Computed values

α-tungsten monoboride (No. 141) / MACE-MPA-0 (machine-learned potential) / volume of the unit cell (16 atoms): 167.5 Å³